Simulation summary

[SevenNet-0+D3(BJ) (machine-learned potential)] berndtite (tin disulfide) (P-3m1): unit cell volume (Z = 1) = 68.00 Å³
[DFT-LDA] trigonal KGaAsH (P3m1): unit cell volume (4 atoms) = 79.66 Å³
[r2SCAN+SOC] Al5GaSn (P4/mmm): unit cell volume (Z = 1) = 132.4 Å³
[DFT (PBE)] orthorhombic Sc2PbS4 (Pnma): unit cell volume = 613.4 Å³, number of formula units Z = 4
[r2SCAN+rVV10] orthorhombic Rb2NaAlSb2 (Ibam): unit cell volume = 816.5 Å³, number of formula units Z = 4, volume per atom = 34.02 Å³
[DFT (r2SCAN)] tetragonal Zr3Zn (I4/mmm): unit cell volume (8 atoms) = 164.5 Å³, volume per atom = 20.56 Å³
[rigid-ion Morse (force field)] MgZnO2 (R-3m): unit cell volume (hexagonal axes) = 222.9 Å³, number of formula units Z = 6, volume per atom = 9.287 Å³
[r2SCAN+rVV10] orthorhombic Sr2PdPtBi4 (Amm2): unit cell volume = 468.2 Å³, number of atoms in the cell = 16, volume per atom = 29.26 Å³
[DFT (r2SCAN)] CdZnO2 (R-3m): unit cell volume (hexagonal axes) = 181.7 Å³, number of formula units Z = 3
[PBE+D3(BJ)] monoclinic Ge5SiP6 (Cm): unit cell volume (24 atoms) = 470.7 Å³
[PET-MAD-S 1.6 (machine-learned potential)] RuCu (P-6m2): unit cell volume = 25.61 Å³, number of formula units Z = 1, volume per atom = 12.81 Å³
[DFT (PBEsol)] orthorhombic Sc6FeZn5 (Immm): unit cell volume = 416.6 Å³, number of atoms in the cell = 24
[SevenNet-l3i5 (machine-learned potential)] cubic Hf3GeO8 (P-43m): unit cell volume = 130.1 Å³, number of atoms in the cell = 12
[PET-OMat-S (machine-learned potential)] Cd6ZnTe7 (R3m): unit cell volume (hexagonal axes, Z = 3) = 1486 Å³
[r2SCAN+D3(BJ)] rhombohedral NbTi2Se6 (R-3): unit cell volume (hexagonal axes) = 588.9 Å³, number of formula units Z = 3
[r2SCAN+D4] zinc-blende GaP (F-43m): unit cell volume (Z = 4) = 160.2 Å³